Calculated properties

- Ba2Ag2Se3 (space group C2/m, monoclinic): r²SCAN+rVV10 elastic constant (C11) 76.4 GPa, elastic constant (C12) 24.0 GPa, elastic constant (C13) 32.0 GPa, elastic constant (C22) 83.8 GPa, elastic constant (C23) 36.5 GPa, elastic constant (C33) 75.6 GPa
- bixbyite In2O3, F–F defect pair (F_i–F_i): PBE0 (remark: F_i–F_i(+1) can rearrange into a lower defect; F_i–F_i(0) can rearrange into a lower defect; F_i–F_i can rearrange into a lower defect) transition level above valence band (+1/0) 0.61 eV
- Ca2Ir12Si7 (space group P-6, hexagonal): DFT-r2SCAN interband ε2 (0.5 eV) 60, interband ε2 (0.75 eV) 40, interband ε2 (1 eV) 27, interband ε2 (1.25 eV) 33, interband ε2 (1.5 eV) 34, interband ε2 (2 eV) 20
- SrNi2(AsO4)2 (space group I41cd, tetragonal): r²SCAN+U largest atomic moment 1.70 μB, magnetisation 0.00 T, lead of parallel spins over the best other order -6 meV per magnetic atom